First-principles data

Sc6ZrS8 (Fm-3m) | HSE06 | computed band gap 0.0 eV